Simulation summary

CuAl2-type Cr2B
functional: DFT-r2SCAN
electronic density of states near the Fermi level (within about 0.2 eV): 0.754 states/eV per atom

CuPd3Cr (space group C2/c)
functional: DFT-r2SCAN
atomic volume: 14.2 Å³/atom

a-AsTeSe (atomic ratio As:Te:Se = 30:11:59)
functional: r2SCAN with HSE06's shift
remark: a learned potential made the glass; this method failed a lab check: Tauc gap, between like materials
computed band gap energy by the Tauc method: 1.297 eV

rock-salt TiC (space group Fm-3m), -1% uniaxial strain along [110]
functional: DFT-PBEsol
electronic density of states near the Fermi level (within about 0.2 eV): 0.149 states/eV per atom
strain energy Es: 1.365 meV atom⁻¹
uniaxial stress (tension positive): -4.426 GPa
average Fermi velocity: 5.538 10⁵ m/s

L10 AlTi
functional: optB88-vdW
shear modulus of a randomly oriented polycrystal: 68.0 GPa
E_iso: 170 GPa
isotropic transverse contraction ratio: 0.253
C11: 199 GPa
C12: 62.0 GPa
C13: 84.8 GPa
measured: AlTi (γ, P4/mmm): shear modulus = 75.7 GPa (298 K), Young's modulus = 170 GPa (298 K, approximate), Poisson's ratio = 0.238

ScPo (space group P6_3/mmc)
functional: DFT-r2SCAN
root-mean-square band velocity at EF: 3.47 10⁵ m/s
unscreened plasma frequency along a: 2.00 eV
plasma frequency along the b axis: 2.00 eV
plasma frequency along the c axis: 3.85 eV

AuSrSi3 (space group I4mm), neutral Au monovacancy, Au-rich
functional: DFT-r2SCAN
E_f (unrelaxed): 2.49 eV

Ca4BiSbS (space group Cmcm)
functional: r2SCAN+rVV10
bismuth electric field gradient (Vzz): -26.5 ×10²¹ V/m²
EFG asymmetry parameter η at the Bi site: 0.03
Bi quadrupolar coupling constant CQ (absolute value): 271 MHz
highest NQR transition frequency for Bi: 45.1 MHz
antimony electric field gradient (Vzz): -11.8 ×10²¹ V/m²
EFG asymmetry parameter η at the Sb site: 0.04

BaTiO3(110) [P4mm] grown on La2Si2O7(011) [P2_1/c]
functional: r2SCAN+rVV10 with HSE06 band edges
valence band offset of BaTiO3 with respect to La2Si2O7: -0.15 eV
conduction band offset of BaTiO3 with respect to La2Si2O7: -3.82 eV

CrPdTeO6(001) surface (space group P4_2nm), terminated by a half layer of TeO2, with 2 O beneath and, on the other side, terminated by a half layer of TeO2, with PdO2 beneath
functional: DFT-r2SCAN
surface energy averaged over both terminations: 1.21 J/m²
mean tensile surface stress averaged over in-plane directions: 2.2 N/m

Y2AsSe (space group I4_1/amd)
functional: DFT-r2SCAN
ΔEf: -1.98 eV/atom

Tb2TiO5 (space group Pnma), at 300 K
functional: DFT-r2SCAN
frequency below which phonons contribute 50% of κL: 51 cm-1
frequency below which phonons contribute 90% of κL: 138 cm-1

GaKI2 (space group Cm)
functional: r2SCAN+rVV10
conduction-band density-of-states effective mass: 0.66 m0
effective density of states for electrons at T = 300 K: 1.3e+19 cm⁻³
E_CB2 − E_CB1: 0.29 eV
valence-band hole effective mass: 0.40 m0
mh* (DOS): 0.62 m0
valence-band effective DOS at 300 K: 1.2e+19 cm⁻³

Y2WO10Te2 (space group C2/c)
functional: DFT-r2SCAN
hole mass 13° off [101]: 0.89 m0
hole effective mass along the b axis: 6.4 m0
hole mass 17° off [10−1]: 9.3 m0

ZrCoTlSe3 (space group P2_1/m)
functional: DFT-HSE06
computed energy band gap: 1.03 eV

Zr2Pd2GaBi (space group I-42d), at 300 K
functional: DFT-r2SCAN
frequency below which phonons contribute 50% of κL: 45 cm-1
frequency below which phonons contribute 90% of κL: 104 cm-1

ZnPr2BaO5 (space group I4/mcm)
functional: DFT-r2SCAN
number of 5p electrons per barium atom in filled states: 5.9
occupied Ba 5p band centre relative to the VBM: -11.12 eV
number of 5d electrons per praseodymium atom in filled states: 1.3
occupied Pr 5d band centre relative to the VBM: -2.36 eV
number of 3d electrons per zinc atom in filled states: 9.9
occupied Zn 3d band centre relative to the VBM: -4.93 eV

Fm-3m Ar(111) on R-3m GeSb2Te4(0001)
functional: r2SCAN+rVV10
interfacial work of separation: 0.121 J/m²
minimum atom–atom distance between film and substrate: 3.94 Å
interface dipole Δ: -0.0772 eV

LuLaCs2S4 (space group P-3m1)
functional: r2SCAN+rVV10 shifted to the HSE06 gap
long-wavelength index of refraction: 2.18
optical dielectric constant: 4.73
refractive index at 589 nm: 2.27
long-wavelength birefringence: 0.058
double refraction for 589 nm light: 0.072
Abbe value: 15

Ir4PtGa5 (space group P4/mmm)
functional: DFT-r2SCAN
volume-normalised absorption cross-section of a small spherical particle in water over 400–700 nm: 18 μm²/μm³
volume-normalised absorption cross-section of a small spherical particle in water over 700–1350 nm: 6.2 μm²/μm³

Zn4P6N12Te (space group I-43m), electrons as charge carriers
functional: HSE06 with spin–orbit coupling
600 K Seebeck coefficient when doped to 1e+18 carriers per cubic centimeter: -670 μV K⁻¹
600 K Seebeck coefficient when doped to 1e+19 carriers per cubic centimeter: -472 μV K⁻¹
600 K Seebeck coefficient when doped to 1e+20 carriers per cubic centimeter: -277 μV K⁻¹
600 K Seebeck coefficient when doped to 1e+21 carriers per cubic centimeter: -109 μV K⁻¹

Au4GeP10 (space group R3m)
functional: DFT-r2SCAN
intraband plasma frequency: 1.96 eV
√⟨v_F²⟩: 5.65 ×10⁵ m/s
figure of merit ρ0λ: 74.8 ×10⁻¹⁶ Ω m²
minimum unscreened plasma frequency: 1.83 eV
highest plasma frequency ωp in any direction: 2.02 eV
product of bulk resistivity and mean free path (ρ0λ) along the optimal axis: 70.5 ×10⁻¹⁶ Ω m²

KBr2Cl6 (space group C2/c)
functional: r2SCAN+rVV10
bromine 4p density of states at the Fermi energy per eV per bromine atom: 0.76
chlorine 3p density of states at the Fermi energy per eV per chlorine atom: 0.42

K2LiGeCl5 (space group Cmc21)
functional: r2SCAN+rVV10
atomic volume: 26.1 Å³/atom

Ba3SbP (space group P2_1/c)
functional: DFT-r2SCAN
hole Fröhlich coupling constant: 3.3
electron Fröhlich coupling constant: 1.7

BaSiF6 (space group R-3m)
functional: DFT-r2SCAN
self-trapped hole (STH) binding energy: 1.35 eV
depth of the in-gap state of the self-trapped hole: 3.72 eV

Cu2Sc2Y (space group Cmcm)
functional: DFT-r2SCAN
atomic volume: 20.0 Å³/atom

PtIr3Zr4 (space group Pm)
functional: DFT-r2SCAN
elastic constant C11: 246 GPa
elastic constant C12: 171 GPa
elastic constant C13: 166 GPa
elastic constant C22: 284 GPa
elastic constant C23: 155 GPa
elastic constant C33: 162 GPa

EuRb2Cl4 (space group I4/mmm)
functional: r2SCAN+rVV10
electron band mass: 0.46 m0

TlH2PO4 (space group P2_1/c), holes
functional: r2SCAN with spin–orbit coupling
900 K Seebeck coefficient when doped to 1e+18 carriers per cubic centimeter: 785 μV K⁻¹
900 K Seebeck coefficient when doped to 1e+19 carriers per cubic centimeter: 587 μV K⁻¹
900 K Seebeck coefficient when doped to 1e+20 carriers per cubic centimeter: 389 μV K⁻¹
900 K Seebeck coefficient when doped to 1e+21 carriers per cubic centimeter: 196 μV K⁻¹

FeTi3S6 (space group P-31c)
functional: DFT-HSE06
largest principal hole effective mass: 1.1 m0
mh* (DOS): 1.6 m0
valence-band effective DOS at 300 K: 5.1e+19 cm⁻³

MnCoSe2 (space group P-4m2)
functional: r2SCAN+U+rVV10 and HSE06
centre of the most intense infrared absorption band: 188 cm-1
intensity of the strongest IR band: 397 km/mol
sum of IR intensities: 592 km/mol
highest LO frequency of the IR-active modes: 256 cm-1